{"formula": "Cr2O3F", "sg": "Imma", "xc": "r2SCAN+U", "avg. Im ε_inter for λ from 800 to 2500 nm": 4.2}
{"formula": "Zr3Ga3Al", "sg": "C2/m", "xc": "r²SCAN", "avg. Im ε_inter for λ from 800 to 2500 nm": 33}
{"formula": "TiNbC", "sg": "P3m1", "xc": "r²SCAN", "avg. Im ε_inter for λ from 800 to 2500 nm": 32}
{"formula": "La3SiSb", "sg": "Cmmm", "xc": "r2SCAN+rVV10", "avg. Im ε_inter for λ from 800 to 2500 nm": 22}
{"formula": "La2Pd2Te", "sg": "P4/mbm", "xc": "r2SCAN+rVV10", "avg. Im ε_inter for λ from 800 to 2500 nm": 28}
{"formula": "Sr2AgGa3Sn4", "sg": "P-4m2", "xc": "r²SCAN", "avg. Im ε_inter for λ from 800 to 2500 nm": 22}
{"formula": "CuAg8", "sg": "P-31m", "xc": "r²SCAN", "avg. Im ε_inter for λ from 800 to 2500 nm": 1.2}
{"formula": "Dy2Au2Sn", "sg": "P42/mnm", "xc": "r²SCAN", "avg. Im ε_inter for λ from 800 to 2500 nm": 40}
{"formula": "ScNiGaN", "sg": "P4/nmm", "xc": "r²SCAN", "avg. Im ε_inter for λ from 800 to 2500 nm": 12}
{"formula": "SrCoGa4", "sg": "Pmma", "xc": "r²SCAN", "avg. Im ε_inter for λ from 800 to 2500 nm": 25}
{"formula": "Zr2Ru5SnSi2", "sg": "P4/mbm", "xc": "r²SCAN", "avg. Im ε_inter for λ from 800 to 2500 nm": 15}
{"formula": "Y2ZnAl3", "sg": "P63/mmc", "xc": "r²SCAN", "avg. Im ε_inter for λ from 800 to 2500 nm": 32}
{"formula": "Y8Pt3Te4S", "sg": "R-3m", "xc": "r2SCAN+rVV10", "avg. Im ε_inter for λ from 800 to 2500 nm": 18}
{"formula": "Zr3Ag2Al7", "sg": "R-3m", "xc": "r²SCAN", "avg. Im ε_inter for λ from 800 to 2500 nm": 36}
{"formula": "Ba2NiCuSb2", "sg": "P-6m2", "xc": "r2SCAN+rVV10", "avg. Im ε_inter for λ from 800 to 2500 nm": 12}
{"formula": "RhIr2Te6", "sg": "C2/m", "xc": "r²SCAN", "avg. Im ε_inter for λ from 800 to 2500 nm": 16}
{"formula": "Sc3Rh2In4", "sg": "P-6", "xc": "r²SCAN", "avg. Im ε_inter for λ from 800 to 2500 nm": 27}
{"formula": "Ba2PdSn3", "sg": "Fmmm", "xc": "r²SCAN", "avg. Im ε_inter for λ from 800 to 2500 nm": 18}
{"formula": "Ba5Mg4Ag", "sg": "P4/mmm", "xc": "r²SCAN", "avg. Im ε_inter for λ from 800 to 2500 nm": 19}
{"formula": "Hf2Pt3", "sg": "I4/mmm", "xc": "r²SCAN", "avg. Im ε_inter for λ from 800 to 2500 nm": 20}
{"formula": "YCu2B2C", "sg": "I4/mmm", "xc": "r²SCAN", "avg. Im ε_inter for λ from 800 to 2500 nm": 16}
{"formula": "TiIr3Al2", "sg": "P4/mmm", "xc": "r²SCAN", "avg. Im ε_inter for λ from 800 to 2500 nm": 14}
{"formula": "La2Rh3Ga", "sg": "R-3m", "xc": "r²SCAN", "avg. Im ε_inter for λ from 800 to 2500 nm": 33}
{"formula": "ZrNiPd", "sg": "C2/m", "xc": "r²SCAN", "avg. Im ε_inter for λ from 800 to 2500 nm": 28}